Mg₃RhPd (space group Cmcm); r2SCAN; 400–700 nm absorption cross section per volume of a sphere in water in the small-particle limit: 24 μm²/μm³; 700–1350 nm absorption cross section per volume of a sphere in water in the small-particle limit: 5.3 μm²/μm³
BaMgPdAl (space group R3m); r2SCAN; 400–700 nm absorption cross section per volume of a sphere in water in the small-particle limit: 36 μm²/μm³; 700–1350 nm absorption cross section per volume of a sphere in water in the small-particle limit: 5.8 μm²/μm³
Ca₃Zn₂Sn₃ (space group Cmcm); r2SCAN; 400–700 nm absorption cross section per volume of a sphere in water in the small-particle limit: 11 μm²/μm³; 700–1350 nm absorption cross section per volume of a sphere in water in the small-particle limit: 3.4 μm²/μm³
CuAgZn₆ (space group P6̄m2); r2SCAN; 400–700 nm absorption cross section per volume of a sphere in water in the small-particle limit: 9.5 μm²/μm³; 700–1350 nm absorption cross section per volume of a sphere in water in the small-particle limit: 5.0 μm²/μm³
La₄AuGaO (space group Cmcm); r2SCAN; 400–700 nm absorption cross section per volume of a sphere in water in the small-particle limit: 22 μm²/μm³; 700–1350 nm absorption cross section per volume of a sphere in water in the small-particle limit: 5.2 μm²/μm³
HfRhPdIn (space group F-43m); r2SCAN; 400–700 nm absorption cross section per volume of a sphere in water in the small-particle limit: 14 μm²/μm³; 700–1350 nm absorption cross section per volume of a sphere in water in the small-particle limit: 8.7 μm²/μm³
MnNi₂ (space group I4₁/amd); r2SCAN; 400–700 nm absorption cross section per volume of a sphere in water in the small-particle limit: 13 μm²/μm³; 700–1350 nm absorption cross section per volume of a sphere in water in the small-particle limit: 5.2 μm²/μm³
LaFe₂B₂ (space group I4/mmm); r2SCAN; 400–700 nm absorption cross section per volume of a sphere in water in the small-particle limit: 14 μm²/μm³; 700–1350 nm absorption cross section per volume of a sphere in water in the small-particle limit: 7.0 μm²/μm³
Nb₆VW₂ (space group C2/m); r2SCAN; 400–700 nm absorption cross section per volume of a sphere in water in the small-particle limit: 12 μm²/μm³; 700–1350 nm absorption cross section per volume of a sphere in water in the small-particle limit: 4.4 μm²/μm³
TiTaMoRu (space group P4mm); r2SCAN; 400–700 nm absorption cross section per volume of a sphere in water in the small-particle limit: 10 μm²/μm³; 700–1350 nm absorption cross section per volume of a sphere in water in the small-particle limit: 4.3 μm²/μm³
Nb₆VSn (space group Pm3̄); r2SCAN; 400–700 nm absorption cross section per volume of a sphere in water in the small-particle limit: 12 μm²/μm³; 700–1350 nm absorption cross section per volume of a sphere in water in the small-particle limit: 3.2 μm²/μm³
TiNb₅C₅ (space group C2/m); r2SCAN; 400–700 nm absorption cross section per volume of a sphere in water in the small-particle limit: 13 μm²/μm³; 700–1350 nm absorption cross section per volume of a sphere in water in the small-particle limit: 5.1 μm²/μm³